First-principles data

tetragonal FeHf₂N₂ (I4/mmm) by r²SCAN (remark: another spin order may be lower) -> magnetic moment per formula unit 1.4 μB